First-principles data

BaNi2(AsO4)2 [R-3]
functional: Boltzmann equation in r2SCAN+U
remark: without scattering by spins
ratio of the best direction's lattice thermal conductivity to the worst's at 300 K by the Boltzmann equation in r2SCAN+U: 2.51
lattice thermal conductivity in its worst direction at 300 K by the Boltzmann equation in r2SCAN+U: 1.85 W/(m K)
mean lattice thermal conductivity in r2SCAN+U at 300 K: 3.70 W/(m K)

perovskite YTiO3 [Pnma]
functional: Boltzmann equation in r2SCAN+U
remark: without scattering by spins
ratio of the best direction's lattice thermal conductivity to the worst's at 300 K by the Boltzmann equation in r2SCAN+U: 1.09
lattice thermal conductivity in its worst direction at 300 K by the Boltzmann equation in r2SCAN+U: 5.83 W/(m K)
mean lattice thermal conductivity in r2SCAN+U at 300 K: 6.03 W/(m K)

monoclinic Mg2NiNb2O8 [No. 15]
functional: Boltzmann equation in r2SCAN+U
remark: without scattering by spins
ratio of the best direction's lattice thermal conductivity to the worst's at 300 K by the Boltzmann equation in r2SCAN+U: 1.40
lattice thermal conductivity in its worst direction at 300 K by the Boltzmann equation in r2SCAN+U: 5.07 W/(m K)
mean lattice thermal conductivity in r2SCAN+U at 300 K: 5.88 W/(m K)